Simulation summary

| Crystal | Space group | Theory | Result |
|---|---|---|---|
| ZnAl2Se3S(0001) surface | R-3m, No. 166 | band alignment in G0W0 (on r2SCAN's bands) | surface ionisation energy by G0W0 6.33 eV; surface electron affinity by G0W0 3.24 eV |
| NaAs4O6Cl(0001) surface | P6/mmm, No. 191 | band alignment in G0W0 (on r2SCAN's bands) | surface ionisation energy by G0W0 7.57 eV; surface electron affinity by G0W0 at the most stable face 1.98 eV |